Computed values

Calculations on Hg₃STe₂ [P6₃mc] with r2SCAN meta-GGA yield a volume per atom of 32.3 Å³ per atom. Calculations on Sc₅In₃ [P6₃/mcm] with r2SCAN meta-GGA yield a volume per atom of 23.9 Å³ per atom. With DFT-LDA, we obtain for Al₂BSb₃ [I-4m2] a volume per atom of 24.4 Å³ per atom. Calculations on Ti₃MnS₆ [R-3] with MACE-MPA-0 (machine-learned potential) yield a volume per atom of 18.1 Å³ per atom.